Calculated properties

Mn6Si2B (P-62m)
functional: r2SCAN
plasma energy ħω_p: 3.90 eV
rms band velocity at the Fermi level: 3.96 ×10⁵ m/s
ρ_0λ product: 13.3 ×10⁻¹⁶ Ω m²
smallest principal plasma frequency: 3.05 eV
maximum plasma frequency: 5.19 eV
electrical resistivity times electron mean free path (ρ·λ) for transport along the best axis: 7.19 ×10⁻¹⁶ Ω m²

Lu2GeO5 (C2/c)
functional: r2SCAN shifted to the HSE06 gap
refractive index for 589 nm light polarised parallel to the b-axis: 1.85
refractive index at 589 nm for light polarized nearly perpendicular to the ab plane: 1.87
589 nm refractive index along an indicatrix axis inclined at 6° to a: 1.88

Sn(SeO3)2 (P21/c), N on O's site, site 4e at 0.35 0.65 0.58
functional: HSE06
(0/-) thermodynamic transition level above the valence band edge: 2.25 eV
(0/-) thermodynamic transition level below the conduction band edge: 2.70 eV

LiCd2(SeO3)2(OH) (P21/c)
functional: r2SCAN
n(Cd 4d) per atom summed over filled states: 9.9
band center ε_4d − E_VBM of occupied Cd states: -6.12 eV
n(H 1s) per atom summed over filled states: 0.3
band center ε_1s − E_VBM of occupied H states: -5.15 eV
n(Se 4p) per atom summed over filled states: 2.1
band center ε_4p − E_VBM of occupied Se states: -4.63 eV